Within DFT-PBEsol, lanthanum gallium oxide (LaGaO3) [Imma] is found to have a volume of the unit cell of 233.8 Å³ and a number of atoms in the cell of 20.

HgPbS2 [P4/mmm] was studied in DFT-PBEsol, where its unit-cell volume (4 atoms) equals 91.89 Å³.

ScB3N4 [Amm2] was studied in DFT-PBEsol, where its unit cell volume equals 127.4 Å³ and its number of formula units Z equals 2.

Within PET-OMat-S (machine-learned potential), Ga2PSb [I-42d] is found to have a volume of the conventional unit cell of 399.7 Å³ and a number of atoms in the cell of 16.

Within DFT-PBEsol, MgInSiN3 [Cc] is found to have a unit-cell volume (Z = 4) of 289.7 Å³.

Within DFT-PBEsol, Ga2AlP3 [P3m1] is found to have a unit-cell volume (6 atoms) of 121.2 Å³.

Within HISS, HfPtIn5 [P4/mmm] is found to have a cell volume V (7 atoms) of 153.0 Å³.

Ta2VPt [P4/mmm] was studied in DFT (r2SCAN), where its unit cell volume (4 atoms) equals 64.29 Å³.

Within rev-vdW-DF2, LiSn2As2 [R-3m] is found to have a unit cell volume (hexagonal axes, 15 atoms) of 358.1 Å³.

TiGeO4 [C2/m] was studied in hybrid DFT (HSE06), where its unit cell volume equals 259.8 Å³ and its number of formula units Z equals 4.

Within DFT (r2SCAN), AuNi3Sn3 [Cm] is found to have a unit cell volume (Z = 2) of 241.4 Å³.

Rb3K2HgSb2 [R-3m] was studied in PET-OMAD-S (machine-learned potential), where its unit-cell volume (hexagonal axes, Z = 3) equals 954.6 Å³.

ZrGe2SiO8 [Cmm2] was studied in rigid-ion Morse (force field), where its unit cell volume equals 238.9 Å³ and its number of formula units Z equals 2.

Ti2PBi [P63/mmc] was studied in DFT-PBEsol, where its cell volume V (Z = 2) equals 146.1 Å³.

Mg3Cd2ZnS6 [P-4m2] was studied in DFT (r2SCAN), where its volume of the unit cell (12 atoms) equals 275.9 Å³.

MnGa2Se4 [I-4] was studied in DFT (r2SCAN), where its volume of the conventional unit cell equals 352.5 Å³, its number of formula units Z equals 2 and its volume per atom equals 25.18 Å³.

Within DFT (r2SCAN), CuZnPS4 [I-4] is found to have a volume of the unit cell of 278.7 Å³ and a number of formula units Z of 2.

Within MACE-MPA-0 (machine-learned potential), Rh2CuAl4 [R-3m] is found to have a volume of the unit cell (hexagonal axes) of 308.6 Å³ and a number of atoms in the cell of 21.

Ti8OsCu2Te [C2/m] was studied in HSE06+D3, where its volume of the conventional unit cell (Z = 2) equals 361.7 Å³.

Within DFT (LDA), IrRhCoCu [P3m1] is found to have a volume of the unit cell (4 atoms) of 49.51 Å³.

Within DFT (r2SCAN), OsAl6 [Cmcm] is found to have a volume of the unit cell (Z = 4) of 436.2 Å³.

InPS4 [I-4] was studied in DFT-PBE, where its unit cell volume equals 314.2 Å³ and its number of atoms in the cell equals 12.

Within DFT (r2SCAN), B2 RhGa [Pm-3m] is found to have a unit cell volume of 27.08 Å³ and a number of atoms in the cell of 2.

Within r²SCAN+rVV10, triiron tetrasulfide (Fe3S4) [Aem2] is found to have a volume of the unit cell of 454.2 Å³, a number of formula units Z of 4 and a volume per atom of 16.22 Å³.